Computed values

According to PET-OMat-S (machine-learned potential), Mg3Y3CuSi2 (P-62m, No. 189) has a unit-cell volume (Z = 1) of 191.5 Å³.
At the r²SCAN+rVV10 level, LaCo2SiAs (I4mm, No. 107) shows a unit-cell volume (Z = 2) of 164.1 Å³ and a volume per atom of 16.41 Å³.
According to r²SCAN+D4, ZnAl2Sb2I2 (P-4m2, No. 115) has a unit cell volume of 230.6 Å³ and a number of atoms in the cell of 7.
According to r²SCAN, Sc3Ru4Al (Im-3m, No. 229) has a unit cell volume of 247.5 Å³ and a number of formula units Z of 2.
According to r²SCAN+U, MnNbO4 (Pc, No. 7) has a unit cell volume of 136.6 Å³, a number of atoms in the cell of 12 and a volume per atom of 11.38 Å³.
According to HSE, Al2Pt (I4/mcm, No. 140) has a conventional cell volume of 193.2 Å³, a number of atoms in the cell of 12 and a volume per atom of 16.10 Å³.
At the r²SCAN level, MgGa2SiAs4 (I-42m) shows a cell volume of 369.8 Å³, a number of atoms in the cell of 16 and a volume per atom of 23.11 Å³.
At the GGA-PBE level, Rb2WCl6 (Fm-3m) shows a volume of the unit cell of 1060 Å³ and a number of formula units Z of 4.
At the r²SCAN level, Y2ScH6 (I4/mmm, No. 139) shows a unit cell volume (18 atoms) of 194.6 Å³ and a volume per atom of 10.81 Å³.
At the r²SCAN+D3(BJ)-ATM level, TiF2Br2 (Cmmm, No. 65) shows a conventional cell volume (Z = 2) of 243.3 Å³ and a volume per atom of 24.33 Å³.
According to LDA, Ni3CoInBi (P-6m2, No. 187) has a cell volume V of 81.72 Å³, a number of formula units Z of 1 and a volume per atom of 13.62 Å³.
According to LDA, Mn2Fe3Pt3 (Pmm2, No. 25) (remark: doubtful) has a cell volume (Z = 1) of 96.57 Å³.